## K2VCl6 (space group Immm)
r2SCAN+U+rVV10 results
formation energy per atom: -1.75 eV atom⁻¹